DFT results

Q: What does vdW-DF-cx give for Ni3N2 [R-3c]?
A: The average volume per atom is 9.2 Å³/atom.

Task: estimate the MACE-MPA-0 (machine-learned potential) result for CdHgZn2Se4 [P-42m] (+3% shear strain between [110] and [001]).
Answer: lowest optical-branch frequency at the BZ center (negative for an imaginary mode) 29.29 cm^-1

Q: What does r²SCAN give for Pd6Cu5S [Immm]?
A: The mean interband ε″ (800–2500 nm) is 47.

Task: estimate the GGA-PBEsol result for ordered Cd0.5Hg0.5S0.75Se0.25 [Pmm2].
Answer: bulk modulus 58 GPa

Q: What does r²SCAN give for VB3 [R-3m]?
A: The volume-specific absorption cross-section σ_abs/V of a small sphere in H₂O (400–700 nm) is 15 μm²/μm³ and the volume-specific absorption cross-section σ_abs/V of a small sphere in H₂O (700–1350 nm) is 5.1 μm²/μm³.

Q: What does r²SCAN give for Sr3Au [Pnma]?
A: The density ρ is 4.60 g/cc.

Q: What does r2SCAN + SOC give for ordered SnTe0.25Se0.5S0.25 [P2/m] (remark: The undoped crystal's own electrons and holes change the coefficient by 10 μV/K or more up to 10¹⁹ per cm³ at 300 K, up to 10²⁰ at 600 K and up to 10²⁰ at 900 K, and the second set's often at heavier doping and lower temperature too. Those values, of which some even have their sign reversed, hang on the overlap, and on giving electrons and holes the same relaxation time. r2SCAN can close a real gap. HSE06 gives these bands no gap)?
A: The S_undoped(300 K) is -49 μV K⁻¹, the S_undoped(600 K) is -32 μV K⁻¹ and the S_undoped(900 K) is 8 μV K⁻¹.

Task: estimate the r²SCAN result for Mg3RhAu [Cmcm].
Answer: DOS at the Fermi level 0.35 per eV per atom